Computed values

With DFT (r2SCAN), we obtain for a-SiO<sub>2</sub>/a-HfO<sub>2</sub> (Ba oxide layer) (remark: a learned potential made the glass) a thickness increase of 3.11 angstrom and a formation energy per cation from the crystalline oxide of -1.42 eV.